Calculations on tetragonal Rb$_{3}$Cd$_{2}$Cl$_{2}$F$_{5}$ (space group I4/mmm, no. 139) with r2SCAN yield a unit cell volume (Z = 2) of 499.2 Å³ and a volume per atom of 20.80 Å³.

Calculations on InAl3B2N6 (space group P3m1) with PBE yield a unit cell volume of 119.6 Å³ and a number of formula units Z of 1.

Calculations on monoclinic Mn$_{3}$FePt$_{5}$Ni$_{7}$ (space group P2, no. 3) with PET-OMat-S (machine-learned potential) yield a volume of the unit cell of 206.5 Å³, a number of formula units Z of 1 and a volume per atom of 12.91 Å³.

Calculations on orthorhombic Rb$_{2}$LiBi (space group Cmcm, no. 63) with PBEsol yield a unit-cell volume (Z = 4) of 641.8 Å³ and a volume per atom of 40.11 Å³.

With PBEsol, we obtain for orthorhombic Sn$_{2}$SiGeO$_{8}$ (space group Imm2, no. 44) a unit-cell volume of 250.3 Å³, a number of atoms in the cell of 24 and a volume per atom of 10.43 Å³.

Calculations on tetragonal HfSiO$_{4}$ (space group I4$_{1}$md, no. 109) with r2SCAN yield a unit-cell volume of 242.8 Å³, a number of atoms in the cell of 24 and a volume per atom of 10.12 Å³.

Calculations on spinel CuGa$_{2}$O$_{4}$ with r2SCAN (remark: doubtful: the cell's symmetry or starting geometry may have kept it from a lower structure) yield a volume of the unit cell of 576.1 Å³ and a number of atoms in the cell of 56.

With r2SCAN, we obtain for monoclinic Ta$_{2}$As$_{2}$P (space group Cm, no. 8) a unit cell volume of 366.9 Å³ and a number of formula units Z of 4.

Calculations on tetragonal KYTi$_{2}$O$_{6}$ (space group P4/mmm, no. 123) with MACE-MPA-0 (machine-learned potential) yield a cell volume V of 118.4 Å³, a number of formula units Z of 1 and a volume per atom of 11.84 Å³.

Calculations on rhombohedral LaCo (space group R-3m, no. 166) with HSEsol yield a unit cell volume (hexagonal axes) of 287.9 Å³ and a number of atoms in the cell of 12.

With PBEsol, we obtain for CdCu2ZnO4 (space group Cmmm) a unit cell volume (16 atoms) of 164.3 Å³.

Calculations on Ga2Al2Ge4TeSe3 (space group R3m) with r2SCAN+rVV10 yield a unit cell volume (hexagonal axes) of 901.4 Å³, a number of atoms in the cell of 36 and a volume per atom of 25.04 Å³.